Simulation summary

Crystal	Space group	Method	Result
Nb5In2	C2/m, #12	PET-OMAD-S (machine-learned potential)	unit-cell volume 259.2 Å³; number of atoms in the cell 14
Mn3As	Cmcm, #63	DFT (r2SCAN)	unit-cell volume 226.4 Å³; number of formula units Z 4
Hf2TaNbWC5	Cm, #8	DFT (PBEsol)	unit-cell volume (20 atoms) 224.6 Å³
Pb6CdTe7	I4/mmm, #139	DFT (r2SCAN)	unit-cell volume 952.5 Å³; number of atoms in the cell 28
Ga2AlB2N5	R3m, #160	hybrid DFT (HSE06)	unit-cell volume (hexagonal axes) 267.8 Å³; number of atoms in the cell 30
HfSn3S5Se2Te	P1	DFT (PBE)	unit-cell volume 318.5 Å³; number of formula units Z 1; volume per atom 26.55 Å³
SrCa3Br8	R-3m, #166	r2SCAN+rVV10	unit-cell volume (hexagonal axes, 36 atoms) 1198 Å³
SnZnO2	Pm	MACE-MPA-0+D3(BJ) (machine-learned potential)	unit-cell volume 173.7 Å³; number of atoms in the cell 12
Ga2Al3P5	I-4m2, #119	DFT (PBE)	unit-cell volume 417.3 Å³; number of formula units Z 2
Tm3O3(BO3)	R-3, #148	DFT (PBE)	unit-cell volume (hexagonal axes, Z = 6) 739.8 Å³; volume per atom 12.33 Å³
CuAg2TeS3Cl	Cm, #8	DFT (PBE)	unit-cell volume (Z = 2) 382.9 Å³; volume per atom 23.93 Å³
CsLaTi2S6	P-6m2, #187	DFT (PBEsol)	unit-cell volume (Z = 1) 211.4 Å³; volume per atom 21.14 Å³